CaAlSi (space group Cmcm) by DFT-r2SCAN -> crystal density 2.53 g/cc, cohesion energy 3.81 eV atom⁻¹, total DOS at the Fermi energy 0.444 per eV per atom
tetragonal LiMoIr6 (space group P4/mmm) by DFT-r2SCAN -> E_compound − E_competing phases 34 meV atom⁻¹, total DOS at the Fermi energy 0.71 per eV per atom
hexagonal FeTa3S6 (space group P6322) by DFT-r2SCAN (remark: the magnetic order is undecided) -> magnetic moment per atom 0.3 Bohr magnetons per atom
rhombohedral AlCrCl6 (space group R3), double counting: following, kelvin: 600 by PBEsol+DMFT at 600 K, paramagnetic -> paramagnetic DFT+DMFT gap 2.4 eV, DMFT long-time local moment along one axis in the paramagnetic state, maximum over sites 3.1 Bohr magnetons, largest equal-time local moment ⟨m_z²⟩^(1/2) from dynamical mean-field theory (DMFT) 3.22 Bohr magnetons